First-principles data

| Compound | Symmetry | Case | Functional | S at carrier concentration 1e+18 cm⁻³ and T = 600 K [uV/K] | S at carrier concentration 1e+19 cm⁻³ and T = 600 K [uV/K] | S at carrier concentration 1e+20 cm⁻³ and T = 600 K [uV/K] | S at carrier concentration 1e+21 cm⁻³ and T = 600 K [uV/K] |
|---|---|---|---|---|---|---|---|
| tetragonal ZnGaAlTe4 | I-4 | hole carriers | r2SCAN+SOC | 581 | 384 | 198 | 73 |